DFT results

amorphous Y$_{0.39}$Hf$_{0.31}$Zr$_{0.3}$O$_{1.805}$
functional: r2SCAN+rVV10
remark: a learned potential made the glass
vibrational entropy (300 K): 2.47 k_B per atom
zero-point energy: 64.2 meV per atom

amorphous C$_{0.35}$B$_{0.3}$N$_{0.24}$Si$_{0.11}$ (density 2.765 g/cm³)
functional: r2SCAN+rVV10
remark: a learned potential made the glass
vibrational entropy (300 K): 0.850 k_B per atom
zero-point energy: 138 meV per atom

amorphous Si$_{0.55}$Ge$_{0.45}$O$_2$
functional: r2SCAN+rVV10
remark: a learned potential made the glass; the cells have voids
vibrational entropy (300 K): 1.98 k_B per atom
zero-point energy: 93.3 meV per atom

amorphous Al$_{0.57}$B$_{0.35}$Si$_{0.08}$O$_{1.54}$
functional: r2SCAN+rVV10
remark: a learned potential made the glass
vibrational entropy (300 K): 1.53 k_B per atom
zero-point energy: 106 meV per atom